First-principles data

Ir8 Ti1 in I4/mmm by r2SCAN meta-GGA (remark: metallic, and in good metals electrons carry most of the heat) => B/G ratio 1.73, longitudinal sound velocity 5.49 km s⁻¹, shear-wave speed cs 3.14 km s⁻¹, mean acoustic wave velocity 3.48 km s⁻¹, ΘD 428 K, amorphous limit of the lattice thermal conductivity 1.1 W/(m·K)
Pt5AgZn4 in P4/mmm by r2SCAN meta-GGA (remark: metallic, and in good metals electrons carry most of the heat) => B/G ratio 3.01, longitudinal sound velocity 4.23 km s⁻¹, shear-wave speed cs 2.03 km s⁻¹, mean acoustic wave velocity 2.28 km s⁻¹, ΘD 278 K, amorphous limit of the lattice thermal conductivity 0.77 W/(m·K)